Calculated properties

* SrRuTaO6 (space group P312): r2SCAN distance between the nearest ruthenium and oxygen atoms 1.95 Å, distance between the nearest tantalum and oxygen atoms 1.99 Å, distance between the nearest strontium and oxygen atoms 2.54 Å
* Ca$_{5}$Zn$_{2}$Bi (space group No. 140): r2SCAN NN Zn–Zn separation 2.56 Å, distance between the nearest calcium and zinc atoms 3.15 Å, distance between the nearest calcium and bismuth atoms 3.39 Å
* Cs$_{2}$ReI$_{5}$Br (space group No. 107): r2SCAN+rVV10 distance between the nearest rhenium and bromine atoms 2.54 Å, distance between the nearest rhenium and iodine atoms 2.72 Å, distance between the nearest cesium and iodine atoms 3.99 Å
* Zr$_{2}$Zn$_{3}$ (space group No. 43): r2SCAN NN Zn–Zn separation 2.48 Å, distance between the nearest zirconium and zinc atoms 2.81 Å
* CrRh$_{8}$ (space group No. 139): r2SCAN NN Rh–Rh separation 2.64 Å, distance between the nearest chromium and rhodium atoms 2.66 Å
* La$_{4}$IrAsSe$_{2}$ (space group No. 10): r2SCAN+rVV10 distance between the nearest lanthanum and iridium atoms 2.81 Å, distance between the nearest lanthanum and arsenic atoms 2.99 Å, distance between the nearest lanthanum and selenium atoms 3.06 Å
* C$_{24}$H$_{14}$N$_{2}$ (space group No. 4): r2SCAN+rVV10 distance between the nearest carbon and hydrogen atoms 1.07 Å, NN C–C separation 1.21 Å, distance between the nearest carbon and nitrogen atoms 1.32 Å
* PrZn$_{2}$ (space group No. 74): r2SCAN NN Zn–Zn separation 2.61 Å, distance between the nearest praseodymium and zinc atoms 3.11 Å